{"compound": "ZnNi2WO6", "space_group": "R3, no. 146", "method": "r2SCAN+U", "average Bader volume per Zn atom [Å³]": 9.5, "average Bader volume per Ni atom [Å³]": 8.8, "average Bader volume per W atom [Å³]": 8.7, "average Bader volume per O atom [Å³]": 11.6}
{"compound": "VPd4Cu", "space_group": "Pmmm, no. 47", "method": "r2SCAN meta-GGA", "3d-projected electron count per V site in the occupied bands": 3.7, "occupied V 3d band center relative to the Fermi level [eV]": -1.89, "4d-projected electron count per Pd site in the occupied bands": 9.3, "occupied Pd 4d band center relative to the Fermi level [eV]": -2.98, "3d-projected electron count per Cu site in the occupied bands": 9.8, "occupied Cu 3d band center relative to the Fermi level [eV]": -2.25}
{"compound": "C18H12ClN3O3", "space_group": "P-1, no. 2", "system": "at 8 GPa", "method": "DSH", "computed E_gap [eV]": 3.54}
{"compound": "C10H10Ag3N3O12S2", "space_group": "Pc, no. 7", "method": "r2SCAN+rVV10", "electron effective mass me* along the b direction [m_0]": 3.5, "electron mass parallel to the c-axis [m_0]": 5.4}
{"compound": "GaN with an amorphous Lu0.6Hf0.4O1.7 overlayer", "method": "dielectric-dependent PBE0", "remark": "a learned potential made the glass", "computed energy gap of the insulator [eV]": 6.005}
{"compound": "InAlSnO5", "space_group": "Cc, no. 9", "method": "r2SCAN+rVV10", "crystal density [g/cm3]": 6.52, "decomposition energy ΔEd (compound minus competing phases) [meV atom⁻¹]": 94, "E_coh per atom [eV atom⁻¹]": 5.30}
{"compound": "Mg6ZnVO8", "space_group": "P4/mmm, no. 123", "method": "r2SCAN+U", "in-plane (ab) electron effective mass [m_0]": 0.40, "electron mass parallel to the c-axis [m_0]": 0.33}
{"compound": "CaLaRhAu", "space_group": "Amm2, no. 38", "method": "r2SCAN meta-GGA", "formation energy from the elements [eV atom⁻¹]": -0.78}
{"compound": "CaI2·8H2O", "space_group": "P-1, no. 2", "method": "r2SCAN+rVV10", "energy above the convex hull [meV atom⁻¹]": 0.0, "E_coh per atom [eV atom⁻¹]": 3.60, "crystal density [g/cm3]": 2.43, "formation energy E_f calculated with spin–orbit coupling (SOC) [eV atom⁻¹]": -1.180, "measured": "CaI2(H2O)8 (phase not stated): formation enthalpy = -700.2 kcal/mol (298 K)"}
{"compound": "β-Ga2O3(001)–WC interface", "method": "r2SCAN meta-GGA", "interfacial energy [J m⁻²]": 2.85}
{"compound": "BaZnTi2N4", "space_group": "P3121", "method": "r2SCAN meta-GGA", "formation energy from the elements [eV atom⁻¹]": -1.09}
{"compound": "AgScZrSe4", "space_group": "Imma, no. 74", "method": "r2SCAN+rVV10", "avg. on-site spring constant k of Ag [N/m]": 64, "avg. on-site spring constant k of Sc [N/m]": 113, "avg. on-site spring constant k of Zr [N/m]": 131, "avg. on-site spring constant k of Se [N/m]": 115}